{"compound": "Sn2Pb2S3Se", "space_group": "Cm", "method": "DFT (r2SCAN)", "remark": "doubtful: the cell and its end members may not have kept one structure", "Pb4S3Se–Sn4S3Se mixing energy (C2/m endmembers as reference) [meV per atom]": 1.443}
{"compound": "monoclinic Co2RhBr8", "space_group": "C2/m, #12", "method": "r2SCAN+U+rVV10", "magnetization M [μB per atom]": 0.0}